Computed values

Formula & Symmetry & System & Method & Remark & Result & measured \\
\hline
SnBa2Rb4P4 & Cc & - & r2SCAN+rVV10 & - & ΔEf -0.8 eV per atom & - \\
rhombohedral Bi2Te2Se(0001) covered by fcc Co(111) & - & - & r2SCAN+rVV10 & - & shortest interfacial contact distance 2.65 Å & - \\
orthorhombic ZnGeN2 & Pna21 & interstitial Ge & HSE06 hybrid DFT & - & (0/-) thermodynamic transition level above the valence band edge 3.14 eV; (0/-) thermodynamic transition level below the conduction band edge 0.12 eV & - \\
KBeAsO4 & I-4 & - & r2SCAN meta-GGA & - & electron effective mass in the ab plane 0.58 m0; electron effective mass me* along the c direction 0.54 m0 & - \\
monolayer PdSe2 on Zn(0001) & - & - & r2SCAN+rVV10 & - & unrelaxed work of separation W_sep 0.495 J/m^2; interlayer spacing at the contact 2.84 Å; WF of the contact 4.330 eV; ΔE_vac on adding the sheet 0.212 eV & - \\
tetragonal ZnP2 & - & - & r2SCAN meta-GGA & - & ΔEf -0.3 eV per atom & formation enthalpy = -101.7 kJ/mol, or -0.3513 eV/atom (tetragonal, 298 K) \\
P2TeO7 & P-1 & - & r2SCAN+rVV10 & - & pressure shift rate of the highest-frequency vibrational mode 1.1 cm-1/GPa; Grueneisen coefficient of the highest-lying vibrational mode 0.03; lowest mode Grüneisen parameter γi, excluding modes below 50 cm-1 -0.12; bulk modulus 32 GPa & - \\
RhCaF6 & R-3 & - & r2SCAN meta-GGA & - & largest atomic spin magnetic moment 0.646 μ_B & - \\
PbPd2Lu2Li2Si & R3m & - & PET-OMat-S (machine-learned potential) & - & C44 29.38 GPa; Poisson's ratio (Voigt–Reuss–Hill average) 0.314; polycrystalline longitudinal elastic wave velocity vl 3.770 km s⁻¹; aggregate shear-wave velocity VS 1.965 km s⁻¹; elastic-constant Debye temperature TD 251.1 K & - \\
CaMgGe2O6 & C2/c & F on O's site, site 8f at 0.14 0.26 0.66 & r2SCAN with HSE06 band edges & - & 0–0 transition energy for hole capture starting from charge state -1 3.87 eV; lattice relaxation energy for hole capture by the -1 charge state 1.69 eV; mean phonon energy ħω for hole capture at q = -1 53 meV; Huang–Rhys factor (lower bound) for hole capture in the -1 charge state 31.8; classical barrier for nonradiative hole capture in charge state -1 0.70 eV; free-to-bound emission peak (radiative hole capture, initial q = -1) 2.18 eV & - \\
GaPtMg2O6 & R3 & - & r2SCAN meta-GGA & - & C15 13.7 GPa & - \\
amorphous Ge0.31Sb0.25Te0.092Se0.348 & - & - & r2SCAN+D3 & a learned potential made the glass & formation energy E_f -0.0515 eV per atom & - \\
CoBa2F6 & I4/mmm & - & r2SCAN+U & - & pressure derivative of the band gap -17.0 meV/GPa; theoretical change in band gap per unit volumetric strain 1.11 eV; theoretical dE_g^dir/d ln V 1.11 eV; d(log moment)/d(log volume) 0.02; bulk modulus 65.3 GPa & - \\
Ir(001)/HfO2(111) (baddeleyite type) stack & - & - & r2SCAN+rVV10 with HSE06 band edges & - & Ec − EF at the interface 2.33 eV & - \\
Dy4Ni3Ir & Pmm2 & - & r2SCAN meta-GGA & - & average volume per atom 20 Å³/atom & - \\
Cs3BaPb2PoC2O6F3 & P3m1 & - & r2SCAN meta-GGA & - & magnetic moment per atom 0.0 μB per atom & - \\